According to PBE+D3, orthorhombic NGO has a conventional cell volume of 235.0 Å³ and a number of formula units Z of 4.
According to PET-MAD-S 1.6+D3(BJ) (machine-learned potential), C6H2F4O2 (P2_1/c, monoclinic) has a conventional cell volume of 295.3 Å³ and a number of formula units Z of 2.
According to GGA-PBEsol, YGa3 (Pm-3m, cubic) has a conventional cell volume (Z = 1) of 74.52 Å³ and a volume per atom of 18.63 Å³.
According to GFN1-xTB (tight binding), PtCoNi2Si4 (Pm, monoclinic) (remark: doubtful: it relaxed to a cell whose proportions differ from the given one's by over 8%) has a conventional cell volume (8 atoms) of 111.8 Å³.
According to GGA-PBE, Sr4Bi3 (I-43d, cubic) has a conventional cell volume (28 atoms) of 1068 Å³.
According to GGA-PBEsol, LiZrIrSi (F-43m, cubic) has a conventional cell volume of 233.1 Å³ and a number of atoms in the cell of 16.
At the r²SCAN+rVV10 level, BaSr2Al2As4 (C2/m) shows a conventional cell volume (18 atoms) of 524.7 Å³.
At the TM level, ScAuCd (P4/mmm, tetragonal) shows a conventional cell volume (Z = 2) of 115.4 Å³.
At the HSE06+D3 level, Cs2CdSn3Se8 (P212121) shows a conventional cell volume of 1785 Å³ and a number of formula units Z of 4.
According to optPBE-vdW, Ga4NP2As (P3m1, trigonal) has a conventional cell volume of 155.5 Å³ and a number of formula units Z of 1.
According to EAM (force field), gamma′-TaCo3 has a conventional cell volume of 49.33 Å³, a number of formula units Z of 1 and a volume per atom of 12.33 Å³.
At the r²SCAN level, Mg13Se7S6 (R-3m, rhombohedral) shows a conventional cell volume (hexagonal axes) of 1492 Å³ and a number of formula units Z of 3.
At the r²SCAN+rVV10 level, C12H12Br2CdN2 (C2/c, monoclinic) shows a conventional cell volume of 1306 Å³ and a number of atoms in the cell of 116.
According to r²SCAN, B20 rhodium germanide has a conventional cell volume of 118.1 Å³ and a number of atoms in the cell of 8.
According to SG4, ZrTi2Si2 (P4/mbm) has a conventional cell volume of 159.1 Å³ and a number of formula units Z of 2.
At the PET-OMat-S (machine-learned potential) level, V5Au7 (C2/m, monoclinic) shows a conventional cell volume of 384.6 Å³ and a number of formula units Z of 2.
According to r²SCAN+D3(BJ), MgZn2O3 (P-4m2, tetragonal) has a conventional cell volume of 140.3 Å³ and a number of atoms in the cell of 12.
According to r²SCAN+rVV10, MoNb (P4/mmm, tetragonal) has a conventional cell volume of 33.99 Å³ and a number of atoms in the cell of 2.
At the r²SCAN level, SrMg2Pt4Ge4 (I-42m, tetragonal) shows a conventional cell volume (22 atoms) of 430.5 Å³.
At the CHGNet 0.3.0 (machine-learned potential) level, thortveitite-type cadmium pyroarsenate shows a conventional cell volume (Z = 2) of 318.5 Å³.
At the HSE06 level, NbMoAs2 (P3m1, trigonal) shows a conventional cell volume (8 atoms) of 131.8 Å³.
According to r²SCAN, Nb3Zn (Pm-3m, cubic) has a conventional cell volume of 67.92 Å³ and a number of atoms in the cell of 4.
According to HSE06, Fe2Ir3RhPt3 (Cm) (remark: not the ground state; doubtful) has a conventional cell volume of 255.3 Å³ and a number of formula units Z of 2.
According to GFN1-xTB (tight binding), Sn2Ge5Si5 (P3m1) has a conventional cell volume of 294.4 Å³ and a number of formula units Z of 1.
According to GGA-PBEsol, GdNiGa (P-62m, hexagonal) has a conventional cell volume (Z = 3) of 156.8 Å³.
At the LDA+U level, NaPuCO5 (P6_3/mmc, hexagonal) shows a conventional cell volume of 189.6 Å³ and a number of atoms in the cell of 16.
According to GGA-PBEsol, IrNi3Cu3Al (R3m, rhombohedral) has a conventional cell volume (hexagonal axes) of 277.8 Å³ and a number of atoms in the cell of 24.
At the r²SCAN level, Mg32Pt16ZnSn15 (Fmm2, orthorhombic) shows a conventional cell volume of 4961 Å³ and a number of formula units Z of 4.
According to MACE-MPA-0 (machine-learned potential), W2GaC (R3m, rhombohedral) has a conventional cell volume (hexagonal axes, Z = 3) of 157.6 Å³.
At the GGA-PBE level, HfMoSb4 (Cm, monoclinic) shows a conventional cell volume of 280.3 Å³, a number of formula units Z of 2 and a volume per atom of 23.36 Å³.
At the r²SCAN+rVV10 level, Se2S (C2, monoclinic) shows a conventional cell volume (Z = 2) of 156.4 Å³.
At the GGA-PBEsol level, PbWO3 (Pm-3m, cubic) shows a conventional cell volume (Z = 1) of 63.26 Å³.